First-principles data

- Rb2PtF6 [P-3m1]: DFT-r2SCAN field gradient Vzz (Rb) 0.26 ×10²¹ V/m², field gradient's asymmetry (Rb) 0.00, quadrupole coupling size (Rb) 0.838 MHz, highest NQR line (Rb) 0.419 MHz, field gradient Vzz (F) 21.4 ×10²¹ V/m², field gradient's asymmetry (F) 0.05
- pyrochlore Zr2Y2O7: DFT-r2SCAN field gradient Vzz (Y) -9.89 ×10²¹ V/m², field gradient's asymmetry (Y) 0.00, field gradient Vzz (Zr) 17.0 ×10²¹ V/m², field gradient's asymmetry (Zr) 0.00, quadrupole coupling size (Zr) 72.5 MHz, highest NQR line (Zr) 21.7 MHz
- Bi4InSr2 [P-4m2]: r2SCAN+rVV10 field gradient Vzz (Sr) -2.55 ×10²¹ V/m², field gradient's asymmetry (Sr) 0.23, quadrupole coupling size (Sr) 18.8 MHz, highest NQR line (Sr) 3.13 MHz, field gradient Vzz (In) -1.44 ×10²¹ V/m², field gradient's asymmetry (In) 0.00
- Zn2TbPN4 [I-42m]: DFT-r2SCAN field gradient Vzz (N) -2.84 ×10²¹ V/m², field gradient's asymmetry (N) 0.75, quadrupole coupling size (N) 1.41 MHz, highest NQR line (N) 1.32 MHz